We ran r²SCAN on SnTiGeO6 [P-31c] and found that its O NQCC (absolute value) is 5.30 MHz and its position of the highest-frequency peak in the oxygen NQR spectrum is 1.43 MHz.